Simulation summary

We ran r²SCAN+rVV10 on orthorhombic ZrI₂Br (space group Ama2) and found that its Zr 4d contribution to N(EF) in states per eV per Zr atom is 0.41, its I 5p contribution to N(EF) in states per eV per I atom is 0.039 and its Br 4p contribution to N(EF) in states per eV per Br atom is 0.028.

When monoclinic Ba₆Se₅ (space group C2/m) is calculated with r²SCAN+rVV10, the Ba 5d contribution to N(EF) in states per eV per Ba atom is 0.60 and the Se 4p contribution to N(EF) in states per eV per Se atom is 0.023.

When rhombohedral SrCa₂MgAu₄ (space group R3̄m) is calculated with DFT-r2SCAN, the Sr 4d contribution to N(EF) in states per eV per Sr atom is 0.90, the Ca 3d contribution to N(EF) in states per eV per Ca atom is 0.65 and the Au 5d contribution to N(EF) in states per eV per Au atom is 0.043.

When orthorhombic V₆CrMn (space group Amm2) is calculated with DFT-r2SCAN, the V 3d contribution to N(EF) in states per eV per V atom is 0.82, the Cr 3d contribution to N(EF) in states per eV per Cr atom is 0.56 and the Mn 3d contribution to N(EF) in states per eV per Mn atom is 0.45.

We ran r²SCAN+rVV10 on LiReBr6 (space group C2/m) and found that its Re 5d contribution to N(EF) in states per eV per Re atom is 1.50 and its Br 4p contribution to N(EF) in states per eV per Br atom is 0.34.

We ran DFT-r2SCAN on LaAg5 (space group P6/mmm) and found that its La 5d contribution to N(EF) in states per eV per La atom is 1.34, its La 4f contribution to N(EF) in states per eV per La atom is 0.11 and its Ag 4d contribution to N(EF) in states per eV per Ag atom is 0.066.

When Ca2NpN3 (space group C2/m) is calculated with DFT-r2SCAN, the Ca 3d contribution to N(EF) in states per eV per Ca atom is 0.023, the Np 6d contribution to N(EF) in states per eV per Np atom is 0.021, the Np 5f contribution to N(EF) in states per eV per Np atom is 0.53 and the N 2p contribution to N(EF) in states per eV per N atom is 0.023.

When tetragonal Ru₂InSi (space group P4/mmm) is calculated with DFT-r2SCAN, the Ru 4d contribution to N(EF) in states per eV per Ru atom is 0.91, the In 5s contribution to N(EF) in states per eV per In atom is 0.010, the In 5p contribution to N(EF) in states per eV per In atom is 0.12 and the Si 3p contribution to N(EF) in states per eV per Si atom is 0.090.

When tetragonal YMn₄Ge₆ (space group I4̄2m) is calculated with DFT-r2SCAN, the Y 4d contribution to N(EF) in states per eV per Y atom is 0.20, the Mn 3d contribution to N(EF) in states per eV per Mn atom is 0.49, the Ge 4s contribution to N(EF) in states per eV per Ge atom is 0.020 and the Ge 4p contribution to N(EF) in states per eV per Ge atom is 0.15.

We ran DFT-r2SCAN on trigonal CoNiCu (space group P3m1) and found that its Co 3d contribution to N(EF) in states per eV per Co atom is 0.78, its Ni 3d contribution to N(EF) in states per eV per Ni atom is 0.85 and its Cu 3d contribution to N(EF) in states per eV per Cu atom is 0.12.

We ran DFT-r2SCAN on tetragonal HfMnRh₆ (space group P4/mmm) and found that its Hf 5d contribution to N(EF) in states per eV per Hf atom is 0.40, its Mn 3d contribution to N(EF) in states per eV per Mn atom is 0.46 and its Rh 4d contribution to N(EF) in states per eV per Rh atom is 0.88.

When orthorhombic TiV₂Au (space group Ama2) is calculated with DFT-r2SCAN, the Ti 3d contribution to N(EF) in states per eV per Ti atom is 0.63, the V 3d contribution to N(EF) in states per eV per V atom is 1.14 and the Au 5d contribution to N(EF) in states per eV per Au atom is 0.12.

We ran r²SCAN+rVV10 on monoclinic Ag₃CdCl₈ (space group C2/m) and found that its Ag 4d contribution to N(EF) in states per eV per Ag atom is 0.47, its Cd 4d contribution to N(EF) in states per eV per Cd atom is 0.003 and its Cl 3p contribution to N(EF) in states per eV per Cl atom is 0.34.

When YNbRu2 (space group P4/mmm) is calculated with DFT-r2SCAN, the Y 4d contribution to N(EF) in states per eV per Y atom is 0.24, the Nb 4d contribution to N(EF) in states per eV per Nb atom is 0.39 and the Ru 4d contribution to N(EF) in states per eV per Ru atom is 0.42.

We ran DFT-r2SCAN on tetragonal Ti₂MnCo (space group P4/mmm) and found that its Ti 3d contribution to N(EF) in states per eV per Ti atom is 0.29, its Mn 3d contribution to N(EF) in states per eV per Mn atom is 0.47 and its Co 3d contribution to N(EF) in states per eV per Co atom is 0.26.

We ran DFT-r2SCAN on orthorhombic Mg₅RuZn₆ (space group Cmmm) and found that its Ru 4d contribution to N(EF) in states per eV per Ru atom is 0.87 and its Zn 3d contribution to N(EF) in states per eV per Zn atom is 0.007.